Computed values

MgCa2O3 [P-3m1, #164], (10-12) facet, top layer MgCa2O3, then MgCa2O3
functional: r2SCAN
surface energy: 0.77 J/m²

orthorhombic HfCaO3, 600 K
functional: r2SCAN
frequency below which heat is carried (50%): 66 cm-1
frequency below which heat is carried (90%): 322 cm-1